With r²SCAN, we obtain for ZnS(110) covered by ZrSi a γ_int of -0.54 J m-2. Calculations on ZnO(000-1) covered by Ni2Si with r²SCAN yield a γ_int of 1.62 J m-2. Calculations on Ta3Sn on Si(111) with r²SCAN yield a γ_int of 0.40 J m-2. With r²SCAN, we obtain for SiGe(100) covered by Ta3B4 a γ_int of 1.62 J m-2. With r²SCAN, we obtain for SiGe(100) covered by LaRh2 a γ_int of -0.75 J m-2. Calculations on ZnS(110) covered by Cr with r²SCAN yield a γ_int of 1.71 J m-2. With r²SCAN, we obtain for Ge(111) covered by RuSb a γ_int of 0.37 J m-2. With r²SCAN, we obtain for AlGaN2(000-1) covered by Nb2AlC a γ_int of -0.47 J m-2. With r²SCAN, we obtain for InP(100) covered by AuAl2 a γ_int of 0.70 J m-2. Calculations on C49-TiSi2 on Si(111), with segregated Mo with r²SCAN yield a γ_int of 1.04 J m-2. With r²SCAN, we obtain for CdS(000-1) covered by Ag a γ_int of 0.652 J m-2. Calculations on CdSe(0001) covered by TiAl3 with r²SCAN yield a γ_int of 0.62 J m-2. Calculations on 6H-SiC(000-1) covered by NbGa3 with r²SCAN yield a γ_int of 1.54 J m-2. Calculations on Si(100) covered by Ni2Si, with Al segregated at the interface with r²SCAN yield a γ_int of 1.14 J m-2. With r²SCAN, we obtain for TiB2 on AlGaN2(000-1) a γ_int of 0.80 J m-2. Calculations on ZnS(001) covered by YAs with r²SCAN yield a γ_int of -0.579 J m-2. Calculations on Pt3Sn on InGaP2(001) with r²SCAN yield a γ_int of 0.09 J m-2. Calculations on 3C-SiC(100) covered by SrSi with r²SCAN yield a γ_int of 1.76 J m-2. Calculations on WGe2 on AlGaN2(10-10) with r²SCAN yield a γ_int of 2.11 J m-2. Calculations on InAs(110) covered by PtSi with r²SCAN yield a γ_int of 0.65 J m-2. With r²SCAN, we obtain for CdZnTe2(110) covered by VSi2 a γ_int of 1.57 J m-2. Calculations on TiC on c-BN(001) with r²SCAN yield a γ_int of 2.26 J m-2. Calculations on Ga2AsSb(001) covered by NiSi2 with r²SCAN yield a γ_int of 1.00 J m-2. With r²SCAN, we obtain for Ge(111) covered by Ti3Ir a γ_int of 0.13 J m-2. With r²SCAN, we obtain for AuGa2 on GaN(000-1) a γ_int of 1.57 J m-2. With r²SCAN, we obtain for NiSi2 on Si(001), with segregated Ir a γ_int of 0.01 J m-2. With r²SCAN, we obtain for 4H-SiC(0001) covered by RhPb2 a γ_int of 1.14 J m-2. With r²SCAN, we obtain for 6H-SiC(000-1) covered by YZn3 a γ_int of 1.46 J m-2. With r²SCAN, we obtain for NbPt2 on ZnO(10-10) a γ_int of 1.30 J m-2. With r²SCAN, we obtain for InP(100) covered by Li a γ_int of -2.44 J m-2. With r²SCAN, we obtain for α-Ga2O3(0001) covered by ErH2 a γ_int of -4.05 J m-2. Calculations on InGaAs2(110) covered by TiN with r²SCAN yield a γ_int of 1.87 J m-2.